At the EAM (force field) level, tetragonal ordered NiZr₀.₆₂₅Ti₀.₃₇₅ (I4/mmm) shows a unit-cell volume (32 atoms) of 478.8 Å³.
According to BEEF-vdW, cubic BaTaO₃ (Pm3̄m) has a cell volume (Z = 1) of 70.56 Å³.
At the PET-OMAD-S (machine-learned potential) level, orthorhombic SeO₂ (P2₁2₁2₁) shows a conventional cell volume of 177.4 Å³, a number of atoms in the cell of 12 and a volume per atom of 14.78 Å³.
At the PET-MAD-S 1.6 (machine-learned potential) level, Bi2Sb2SeTe5 (Pm) shows a unit cell volume of 341.6 Å³ and a number of formula units Z of 1.
At the SevenNet-0 (machine-learned potential) level, trigonal BNO₄ (P3₁21) shows a cell volume V of 146.3 Å³ and a number of formula units Z of 3.
According to r²SCAN, monoclinic LaNbS₄ (C2/c) has a cell volume V of 567.2 Å³, a number of formula units Z of 4 and a volume per atom of 23.63 Å³.
At the r2SCAN+rVV10 level, C9H4FeN2O4 (P21/c) shows a volume of the unit cell (Z = 4) of 775.2 Å³.
According to SevenNet-l3i5 (machine-learned potential), orthorhombic Al₄PAsSb₂ (Pmm2) has a volume of the conventional unit cell of 208.0 Å³ and a number of formula units Z of 1.
At the LDA level, orthorhombic AlGaP₂ (Pmmn) shows a unit cell volume of 128.2 Å³ and a number of formula units Z of 2.
According to EAM (force field), rhombohedral AgCu₂Al (R3m) has a conventional cell volume (hexagonal axes, Z = 6) of 349.7 Å³ and a volume per atom of 14.57 Å³.
At the PBE0 level, orthorhombic TlCdHfF₇ (Cmcm) shows a unit cell volume (40 atoms) of 655.6 Å³ and a volume per atom of 16.39 Å³.
At the GFN1-xTB (tight binding) level, zinc-blende AlP (F-43m) shows a cell volume V (Z = 4) of 172.0 Å³.
According to r²SCAN, monoclinic Hf₂CuSi (P2₁/m) has a cell volume (8 atoms) of 137.4 Å³ and a volume per atom of 17.18 Å³.
At the r2SCAN+rVV10 level, monoclinic Sn₂P₂S₆ (C2/c) shows a conventional cell volume of 1004 Å³ and a number of atoms in the cell of 40.
At the r2SCAN+D4 level, cubic CsBiO₃ (Pm3̄m) shows a unit cell volume (Z = 1) of 81.09 Å³.
According to HSE06, rhombohedral CaInAsS (R3m) has a unit cell volume (hexagonal axes) of 361.3 Å³ and a number of formula units Z of 3.